First-principles data

Within PBEsol, Sc2MnAlO6 in R3 is found to have a conventional cell volume (hexagonal axes) of 307.1 Å³, a number of formula units Z of 3 and a volume per atom of 10.24 Å³. the Fe-Zn compound Fe₃Zn in #225 was studied in optPBE-vdW, where its unit-cell volume equals 195.2 Å³ and its number of atoms in the cell equals 16. Within PBE, the Al-Ir compound Al₂Ir in #123 is found to have a volume of the conventional unit cell of 51.77 Å³ and a number of atoms in the cell of 3. the Ni-Pt-Pd compound Ni₂PtPd in #12 was studied in EAM (force field), where its unit cell volume equals 102.7 Å³ and its number of atoms in the cell equals 8.